Computed values

- V5Se4 in I4/m, at the lattice parameters of Ta5Se4: CHGNet 0.3.0 (machine-learned potential) elastic stiffness c11 -44.36 GPa, elastic stiffness c12 43.97 GPa, elastic stiffness c13 3.32 GPa, elastic stiffness c33 40.55 GPa, elastic stiffness c44 19.88 GPa